Calculated properties

AgAlGeTe4 in I-4 / HSE06+D3 / volume of the unit cell 411.0 Å³ / number of formula units Z 2 / volume per atom 29.36 Å³
CeAu4Zn2 in I4/mmm / MS-PBEl (remark: doubtful: the cell isn't fully relaxed) / volume of the unit cell 254.2 Å³ / number of atoms in the cell 14 / volume per atom 18.16 Å³
SnIrRuZr in I-4m2 / DFT (r2SCAN) / volume of the unit cell 135.7 Å³ / number of formula units Z 2
SnHfW₂Se₈ in C2/m / PET-MAD-S 1.6 (machine-learned potential) / volume of the unit cell 590.7 Å³ / number of formula units Z 2 / volume per atom 24.61 Å³
rhombohedral CrBr₃ / DFT (r2SCAN) / volume of the unit cell (hexagonal axes, Z = 6) 677.0 Å³
Cu₂AgCo in P4/mmm / DFT (PBE) / volume of the unit cell 53.00 Å³ / number of atoms in the cell 4
FeN in P4₂/mmc / DFT (r2SCAN) / volume of the unit cell 41.28 Å³ / number of formula units Z 2
GaZnAg₆ in P4/mmm / PBEsol+D3(BJ) / volume of the unit cell 123.8 Å³ / number of formula units Z 1
V₂Co in Fm-3m / DFT (LDA) / volume of the unit cell 159.7 Å³ / number of atoms in the cell 12
NiV₃ in Pm-3n / DFT (PBEsol) / volume of the unit cell 98.67 Å³ / number of atoms in the cell 8 / volume per atom 12.33 Å³
CsTlSb in P-1 / r2SCAN+rVV10 / volume of the unit cell (6 atoms) 246.6 Å³
Ga₃Au₃Ag in Fmm2 / DFT (PBEsol) / volume of the unit cell 475.1 Å³ / number of atoms in the cell 28
InCuAu in F-43m / DFT (PBEsol) / volume of the unit cell 235.8 Å³ / number of formula units Z 4 / volume per atom 19.65 Å³
Pt₂MgSrSi₂ in P-3m1 / DFT (PBEsol) / volume of the unit cell (Z = 1) 113.4 Å³
ZnMgO₂ in P3m1 / vdW-DF-cx / volume of the unit cell 48.45 Å³ / number of atoms in the cell 4
MgKAs in P4/nmm / DFT (PBEsol) / volume of the unit cell 158.5 Å³ / number of formula units Z 2
TaCuO₃ in C2/m / DFT (r2SCAN) / volume of the unit cell (40 atoms) 549.6 Å³
W₃V₂TiN₆ in Imm2 / MACE-MPA-0 (machine-learned potential) / volume of the unit cell 227.6 Å³ / number of formula units Z 2
CaZnAsI in Pmm2 / DFT (PBE) / volume of the unit cell (Z = 1) 145.7 Å³
NiPtMn₂Sb₂ in P-62m / PET-OMat-S (machine-learned potential) / volume of the unit cell 316.7 Å³ / number of atoms in the cell 18
MoWNbTa in P4/nmm / DFT (PBEsol) / volume of the unit cell 131.3 Å³ / number of atoms in the cell 8 / volume per atom 16.42 Å³
Sr₄Tl₂Ge₂BiAs in Pm / DFT (PBEsol) / volume of the unit cell (10 atoms) 316.6 Å³ / volume per atom 31.66 Å³
TeP2O6F2 in P-3 / r2SCAN+D3(BJ) / volume of the unit cell (Z = 1) 156.1 Å³
Na₂CaO₄ in I-42d / hybrid DFT (HSE06) / volume of the unit cell (Z = 4) 380.0 Å³